First-principles data

| formula | symmetry | method | 400–700 nm absorption cross section per volume of a sphere in water in the small-particle limit [μm²/μm³] | 700–1350 nm absorption cross section per volume of a sphere in water in the small-particle limit [μm²/μm³] |
|---|---|---|---|---|
| NbFe3B2 | Cmmm, no. 65 | DFT (r2SCAN) | 14 | 4.5 |
| ordered Na2Ba0.25Sr0.75 | P3m1, no. 156 | DFT (r2SCAN) | 111 | 4.6 |
| Mg (elemental magnesium) | R-3m, no. 166 | DFT (r2SCAN) | 3.9 | 0.82 |
| MgAg4 | C2/m | DFT (r2SCAN) | 33 | 0.66 |
| CsPd2Hg | R-3m, no. 166 | DFT (r2SCAN) | 28 | 7.0 |
| Sr2MgGeN | P4/mmm | DFT (r2SCAN) | 16 | 10 |
| Y3NiGa3Ge2 | P-62m | DFT (r2SCAN) | 11 | 4.3 |
| Sc6FeIn2 | P-62m, no. 189 | DFT (r2SCAN) | 19 | 7.4 |
| ZrCoGe | P4/nmm, no. 129 | DFT (r2SCAN) | 13 | 5.0 |
| Y2AuO2 | I4/mmm, no. 139 | DFT (r2SCAN) | 20 | 16 |
| Li2NiP2 | P4/mbm, no. 127 | DFT (r2SCAN) | 5.8 | 12 |
| HfCu2Zn2 | Pmmn, no. 59 | DFT (r2SCAN) | 19 | 5.2 |